Simulation summary

At the PET-OMat-S (machine-learned potential) level, intermetallic Mn4GaAl in #65 ((001) in-plane biaxial strain of -1.2%) shows a lowest Γ-point phonon frequency excluding acoustic modes (imaginary reported as negative) of 210.4 cm-1. According to r2SCAN, BaSrSiO4 in #19 has a formation enthalpy of -3.29 eV/atom. At the r2SCAN level, Zr2GeAs3 in P-4m2 shows a logarithmic average phonon frequency ω_log in r2SCAN of 15.3 meV, a defect-free London length λL with the r2SCAN functional of 62 nm, a ξ_clean (r²SCAN) of 483 nm, a Fermi-surface variation of the superconducting energy gap Δ calculated with r2SCAN of 36 % and a twice the first moment of the Eliashberg function α²F(ω) in r2SCAN of 179 meV². At the r2SCAN level, yttrium cobalt iridium silicide (Y2CoIr3Si4) in #115 shows an average Bader charge of Y of 1.81 e, an average Bader charge of Co of -0.30 e, an average Bader charge of Ir of -2.40 e and an average Bader charge of Si of 0.97 e.